Compound & Space group & Method & Averaged LO-phonon energy E$_{LO}$ [meV] \\
\hline
Ba$_2$GaTaO$_6$ & Fm$\bar{3}$m & r2SCAN meta-GGA & 73 \\
LaMgB5O10 & P21/c & r2SCAN meta-GGA & 75 \\
ordered Ba$_{0.5}$Sr$_{0.5}$As & P$\bar{6}$2m & r2SCAN+rVV10 and r2SCAN & 21 \\
Cu$_6$TaNbSe$_8$ & F$\bar{4}$3m & r2SCAN meta-GGA & 32 \\
LaAgNb$_2$O$_7$ & I$\bar{4}$m2 & r2SCAN meta-GGA & 61 \\
Au3NbTe2Se2 & Cmm2 & r2SCAN+rVV10 and r2SCAN & 14 \\
Ba$_2$YAg$_5$S$_6$ & C2/m & r2SCAN meta-GGA & 28 \\
YCuTe$_2$ & P3m1 & r2SCAN+rVV10 and r2SCAN & 21 \\
MgBeSn$_2$P$_4$ & I$\bar{4}$ & r2SCAN meta-GGA & 44 \\
Bi$_2$Pd(SeO$_3$)$_4$ & P2$_1$/c & r2SCAN meta-GGA & 37 \\
La$_2$ZnO$_4$ & Pnma & r2SCAN meta-GGA & 58 \\
claudetite II (As2O3) & P21/c & r2SCAN+rVV10 and r2SCAN & 62 \\
Sr$_3$SnSe$_4$ & Pmm2 & r2SCAN+rVV10 and r2SCAN & 19 \\
NaZnP & P4/nmm & r2SCAN meta-GGA & 36 \\
Mg$_2$Ga$_2$Se$_2$S$_3$ & P$\bar{3}$m1 & r2SCAN+rVV10 and r2SCAN & 38 \\
thallium(I) chloride (TlCl) & Cmcm & r2SCAN+rVV10 and r2SCAN & 21 \\